- Hg1 Mg1 S2 [P3m1]: PBEsol unit-cell volume 288.1 Å³, number of atoms in the cell 12
- Ge1 Sn1 [P3m1]: PET-OMAD-S (machine-learned potential) unit-cell volume 171.9 Å³, number of formula units Z 3
- SrPdP [P-6m2]: MACE-MPA-0 (machine-learned potential) unit-cell volume 66.62 Å³, number of atoms in the cell 3
- C6 Cr1 Nb2 Ta1 V2 [C2]: r2SCAN (remark: not the ground state; doubtful) unit-cell volume (24 atoms) 245.7 Å³
- Sc2HfZr3Al6 [Imm2]: PET-OMAD-S (machine-learned potential) unit-cell volume 449.2 Å³, number of atoms in the cell 24
- Br6 Na3 Sc1 [P2₁/c]: r2SCAN+rVV10 unit-cell volume (Z = 2) 542.2 Å³
- NiMn(PO4)2 [R3]: r2SCAN+U unit-cell volume (hexagonal axes) 1230 Å³, number of formula units Z 9
- Au3 Ba2 P1 [Pmm2]: r2SCAN unit-cell volume 163.6 Å³, number of atoms in the cell 6, volume per atom 27.27 Å³
- Cl1 H2 Na1 O1 [Cmcm]: SevenNet-0 (machine-learned potential) unit-cell volume (Z = 8) 578.5 Å³
- K3ScPu2O9 [P-3m1]: r2SCAN unit-cell volume 216.4 Å³, number of atoms in the cell 15, volume per atom 14.43 Å³
- CoNi3In4 [Im-3m]: r2SCAN+rVV10 unit-cell volume (Z = 2) 240.3 Å³
- Ge1 Si1 [I-4m2]: PBEsol unit-cell volume 66.56 Å³, number of formula units Z 2